Q: What does r²SCAN+rVV10 give for CrOF (Pmmn, #59)?
A: The interlayer sliding barrier is 14.12 meV Å⁻².

Task: estimate the r²SCAN+rVV10 result for AlSbO$_{3}$ (P6$_{3}$22, #182).
Answer: interlayer sliding barrier 3.26 meV Å⁻² and interlayer sliding barrier (at the harder gap if there are two) 3.26 meV Å⁻²

Q: What does r²SCAN+rVV10 give for bismuth antimonide (BiSb) (R$\bar{3}$c, #167)?
A: The interlayer sliding barrier is 1.89 meV Å⁻² and the interlayer sliding barrier (at the harder gap if there are two) is 13.03 meV Å⁻².

Task: estimate the r²SCAN+rVV10 result for Ti2PTe2 (P63/mmc).
Answer: interlayer sliding barrier 2.94 meV Å⁻² and interlayer sliding barrier (at the harder gap if there are two) 2.94 meV Å⁻²